Task: estimate the r2SCAN+U result for Ni2Fe3V(PO4)6 (space group R3).
Answer: cell volume (hexagonal axes) 1279 Å³ and number of formula units Z 3

Task: estimate the GAM result for NbNiPt₂ (space group I4/mmm).
Answer: unit cell volume (8 atoms) 118.9 Å³

Task: estimate the r²SCAN result for NiAlSi (space group Cmce).
Answer: unit cell volume (Z = 8) 322.8 Å³

Q: What does LAK give for zinc-blende GaN (space group F4̄3m)?
A: The cell volume is 94.33 Å³ and the number of formula units Z is 4.